At the PET-MAD, harmonic, at constant volume, on a structure that the potential relaxed and DFT didn't level, triclinic Ag3PdGaO4 (space group P-1, triclinic) shows a harmonic vibrational heat capacity at T = 298 K using a machine-learning force field (MLFF) of 184.5 J/(mol K).

At the PET-MAD, harmonic, at constant volume, on a structure that the potential relaxed and DFT didn't level, orthorhombic Sr3ScInSb4 (space group Pmn2_1, orthorhombic) shows a harmonic vibrational heat capacity at T = 298 K using a machine-learning force field (MLFF) of 217.8 J/(mol K).